Calculated properties

Mg6NiGa2 (P-62m); GGA-PBEsol; lowest optical phonon at the zone centre (negative if imaginary): 69.38 cm⁻¹